Computed values

r2SCAN+rVV10 run on Mn₄Li₂Se₅ [I4̄, No. 82] finished: site magnetic moment (max.) = 4.24 μB, saturation magnetic polarisation Js = 0.00 T, E(lowest non-FM order) − E(FM) = -119 meV per magnetic atom
DFT-r2SCAN run on CoCsP [P4/nmm, No. 129] (remark: the magnetic order is undecided) finished: site magnetic moment (max.) = 0.44 μB, saturation magnetic polarisation Js = 0.05 T, magnitude of the spin polarization at the Fermi level = 29 %, E(lowest non-FM order) − E(FM) = 0.0 meV per magnetic atom
DFT-PBE run on VLaSe₃ [Cmcm, No. 63] finished: site magnetic moment (max.) = 1.34 μB, saturation magnetic polarisation Js = 0.00 T, magnitude of the spin polarization at the Fermi level = 0.0 %, E(lowest non-FM order) − E(FM) = -63 meV per magnetic atom
r2SCAN+U run on TlFe2F7 [P21] finished: site magnetic moment (max.) = 4.08 μB, saturation magnetic polarisation Js = 0.00 T
r2SCAN+U run on magnesioferrite (Fe₂MgO₄) finished: site magnetic moment (max.) = 4.03 μB, saturation magnetic polarisation Js = 0.00 T, E(lowest non-FM order) − E(FM) = -2.3 meV per magnetic atom; vs measured: ordered moment 3.89 μB (spinel, for Fe, Fe3+ on tetrahedral A site, 14 mol% Mg on A sites, neutron diffraction), saturation magnetisation 0.139 T (inverse spinel)
DFT-r2SCAN run on Be₄NbTi [F4̄3m, No. 216] finished: site magnetic moment (max.) = 0.82 μB, saturation magnetic polarisation Js = 0.00 T, magnitude of the spin polarization at the Fermi level = 0.0 %, E(lowest non-FM order) − E(FM) = -1 meV per magnetic atom
DFT-r2SCAN run on PdV₄P₅ [P6₃/mmc, No. 194] finished: site magnetic moment (max.) = 1.19 μB, saturation magnetic polarisation Js = 0.00 T, magnitude of the spin polarization at the Fermi level = 0.0 %, E(lowest non-FM order) − E(FM) = -52.9 meV per magnetic atom
DFT-r2SCAN run on NiCs₃S₃ [C2/m, No. 12] finished: site magnetic moment (max.) = 1.47 μB, saturation magnetic polarisation Js = 0.00 T, E(lowest non-FM order) − E(FM) = -72 meV per magnetic atom
DFT-r2SCAN run on MoTi₃ [Fm3̄m, No. 225] finished: site magnetic moment (max.) = 1.08 μB, saturation magnetic polarisation Js = 0.47 T, magnitude of the spin polarization at the Fermi level = 18 %
DFT-r2SCAN run on CrLaC₂ [Amm2, No. 38] finished: site magnetic moment (max.) = 2.03 μB, saturation magnetic polarisation Js = 0.00 T, magnitude of the spin polarization at the Fermi level = 0.0 %, E(lowest non-FM order) − E(FM) = -30.6 meV per magnetic atom
DFT-r2SCAN run on W₃CrN₆ [C2/m, No. 12] finished: site magnetic moment (max.) = 2.39 μB, saturation magnetic polarisation Js = 0.00 T, E(lowest non-FM order) − E(FM) = -47 meV per magnetic atom
DFT-r2SCAN run on PbRh₃CsTe₂ [R3̄m, No. 166] finished: site magnetic moment (max.) = 0.37 μB, saturation magnetic polarisation Js = 0.06 T, magnitude of the spin polarization at the Fermi level = 25 %, E(lowest non-FM order) − E(FM) = -0.1 meV per magnetic atom
r2SCAN+rVV10 run on VS₂I₂ [P1̄, No. 2] finished: site magnetic moment (max.) = 1.06 μB, saturation magnetic polarisation Js = 0.00 T, E(lowest non-FM order) − E(FM) = -88 meV per magnetic atom
DFT-r2SCAN run on Al₂Mn₂ThSi [Cmmm, No. 65] (remark: the magnetic order is undecided) finished: site magnetic moment (max.) = 3.17 μB, saturation magnetic polarisation Js = 0.68 T, magnitude of the spin polarization at the Fermi level = 47 %, E(lowest non-FM order) − E(FM) = 3.2 meV per magnetic atom
r2SCAN+U run on FePbO₄ [P2/c, No. 13] finished: site magnetic moment (max.) = 3.34 μB, saturation magnetic polarisation Js = 0.00 T, E(lowest non-FM order) − E(FM) = -24 meV per magnetic atom
DFT-r2SCAN run on SnCuRhNi [F4̄3m, No. 216] finished: site magnetic moment (max.) = 0.12 μB, saturation magnetic polarisation Js = 0.04 T, magnitude of the spin polarization at the Fermi level = 0.0 %, E(lowest non-FM order) − E(FM) = 0.7 meV per magnetic atom
DFT-r2SCAN run on gamma-MnO(OH) [P21/c] finished: site magnetic moment (max.) = 3.18 μB, saturation magnetic polarisation Js = 0.00 T, E(lowest non-FM order) − E(FM) = -70 meV per magnetic atom
DFT-r2SCAN run on Zn₂Mn₃ [P4/mmm, No. 123] (remark: the magnetic order is undecided) finished: site magnetic moment (max.) = 3.86 μB, saturation magnetic polarisation Js = 0.63 T, magnitude of the spin polarization at the Fermi level = 34 %
r2SCAN+rVV10 run on Zr₂UO₆ [Pmmn, No. 59] finished: site magnetic moment (max.) = 1.60 μB, saturation magnetic polarisation Js = 0.00 T, E(lowest non-FM order) − E(FM) = -21 meV per magnetic atom
r2SCAN+rVV10 run on ReRbN₃Cl₅ [Immm, No. 71] finished: site magnetic moment (max.) = 1.00 μB, saturation magnetic polarisation Js = 0.00 T, E(lowest non-FM order) − E(FM) = -137 meV per magnetic atom
r2SCAN+rVV10 run on Ni₂MnVSb₂ [P4̄m2, No. 115] finished: site magnetic moment (max.) = 3.94 μB, saturation magnetic polarisation Js = 0.70 T, magnitude of the spin polarization at the Fermi level = 100 %, E(lowest non-FM order) − E(FM) = 83 meV per magnetic atom
DFT-PBE run on Ni₂Cs₃Cl₇ [I4/mmm, No. 139] finished: site magnetic moment (max.) = 1.35 μB, saturation magnetic polarisation Js = 0.00 T, E(lowest non-FM order) − E(FM) = -242 meV per magnetic atom
r2SCAN+U run on MnCr5O16 [P2/m] finished: site magnetic moment (max.) = 2.52 μB, saturation magnetic polarisation Js = 0.00 T, E(lowest non-FM order) − E(FM) = -4 meV per magnetic atom
r2SCAN+U+rVV10 run on CrFeBr₄ [P2₁/c, No. 14] finished: site magnetic moment (max.) = 3.61 μB, saturation magnetic polarisation Js = 0.00 T, E(lowest non-FM order) − E(FM) = -7.8 meV per magnetic atom